First-principles data

crystal, space group, method, energy above hull [meV/atom], cohesive energy [eV/atom], density [g/cm³], formation energy with spin-orbit coupling [eV/atom]
AgHgSF, Pmma, DFT (r2SCAN), 50, 2.50, 6.88, -0.709